{"compound": "Cr₂GaKO₈", "space_group": "#12", "method": "r2SCAN", "electron density of states mass [m_e]": 6.2, "effective density of conduction states at 300 K [per cm³]": 3.8e+20, "distance to the next conduction band [eV]": 0.25, "hole mass [m_e]": 3.1, "hole density of states mass [m_e]": 4.6, "effective density of valence states at 300 K [per cm³]": 2.5e+20}